## monoclinic YAlN₂ in C2/m, No. 12
LDA results
unit cell volume (Z = 4): 181.4 Å³

## alpha-germanium
LAK results
unit cell volume (8 atoms): 194.3 Å³